Sr-In-Al compound Sr₃In₈Al₃ (space group Immm); DFT (r2SCAN); states at the Fermi level per eV per atom of its element (Sr 4d): 0.35; states at the Fermi level per eV per atom of its element (In 5s): 0.079; states at the Fermi level per eV per atom of its element (In 5p): 0.27; states at the Fermi level per eV per atom of its element (Al 3p): 0.25
trirutile ZnSb₂O₆, Zn-site Li (LiZn); r2SCAN with HSE06 band edges (remark: further charges may be stable); transition level above valence band (0/-1): 0.57 eV; transition level below conduction band (0/-1): 2.19 eV
Pd-Cu-In compound Pd₆CuIn₃ (space group P2₁/m); DFT (r2SCAN); volume: 16 Å³/atom
Ba₃P₆O₆N₈ (space group P3̄), O-site F (FO), chemical potentials set by the host's decomposition products; r2SCAN with HSE06 band edges (remark: further charges may be stable); formation energy with Fermi level in mid gap: 2.05 eV
Y-Rh-Ga compound Y₄Rh₃Ga (space group Pmm2); DFT (r2SCAN); plasma frequency: 2.50 eV; rms Fermi velocity: 2.69 ×10⁵ m/s; resistivity times mean free path: 24.7 ×10⁻¹⁶ Ω m²; lowest plasma frequency: 1.81 eV; highest plasma frequency: 2.80 eV; resistivity times mean free path along best axis: 20.0 ×10⁻¹⁶ Ω m²
HfTa₂S₂Se₄ (space group P3m1), +1.5% isotropic strain within the (0001) plane; r2SCAN+D3(BJ); lattice constant a: 3.522 Å; lattice constant c: 19.56 Å; density: 7.271 g/cm³; mean distance to the nearest neighbour: 2.593 Å; shortest distance from S to its first shell of neighbours: 2.556 Å; longest distance from S to its first shell of neighbours: 2.557 Å
Ti-V-Cr compound TiVCr (space group I4mm); DFT (r2SCAN); mean spins with what they induce (V): 1.77 μB; mean spins with what they induce (Cr): 1.74 μB
CaScHf4Pt4Cu2Sn5Sb (space group P3m1); hybrid DFT (HSE06); calculated least direct gap: 0.91 eV
Hf-V-Fe compound Hf₂V₃Fe (space group P6₃/mmc); DFT (r2SCAN); field gradient Vzz (Hf): 0.96 ×10²¹ V/m²; field gradient's asymmetry (Hf): 0.15; quadrupole coupling size (Hf): 78.2 MHz; highest NQR line (Hf): 16.7 MHz; field gradient Vzz (V): 1.27 ×10²¹ V/m²; field gradient's asymmetry (V): 0.27
C₁₆H₁₁ClO (space group P1); rVV10 (remark: doubtful); mean electron mass: 6.22 m_e
C₁₄H₁₀Cl₂N₄ (space group C2/c); hybrid DFT (HSE06); calculated least direct gap: 3.55 eV; calculated band gap with spin-orbit coupling: 3.49 eV
hexagonal Rb3Sb (space group P63/mmc); r2SCAN+rVV10 shifted to the HSE06 gap; calculated onset above band gap: 0.21 eV; onset of direct absorption at 10 per μm: 1.84 eV; direct absorption at 589 nm: 28 per μm; efficiency of an ideal solar cell 0.5 μm thick by direct absorption: 18.2 %
TbAuSn (space group P63mc); hybrid DFT (HSE06); undoped Seebeck coefficient with scattering by density of states (300 K): 58 μV/K; undoped Seebeck coefficient with scattering by density of states (600 K): 94 μV/K; undoped Seebeck coefficient with scattering by density of states (900 K): 81 μV/K
aluminum tin oxide Al₂SnO₅ (space group Cmcm), p-type carriers; r2SCAN + spin-orbit coupling; Seebeck coefficient at 900 K (doping 1e+18 per cm³): 884 μV/K; Seebeck coefficient at 900 K (doping 1e+19 per cm³): 686 μV/K; Seebeck coefficient at 900 K (doping 1e+20 per cm³): 488 μV/K; Seebeck coefficient at 900 K (doping 1e+21 per cm³): 290 μV/K
Sc₆Ge₂Te₃Se (space group C2/m); DFT (r2SCAN); elastic constant (C11): 157 GPa; elastic constant (C12): 29.3 GPa; elastic constant (C13): 33.6 GPa; elastic constant (C22): 136 GPa; elastic constant (C23): 58.1 GPa; elastic constant (C33): 129 GPa
calcium germanide Ca₂Ge (space group Pnma), for T = 600 K; DFT (r2SCAN); lattice thermal conductivity within one 100 nm grain (a): 0.90 W/(m K); lattice thermal conductivity within one 100 nm grain (b): 0.97 W/(m K); lattice thermal conductivity within one 100 nm grain (c): 0.88 W/(m K)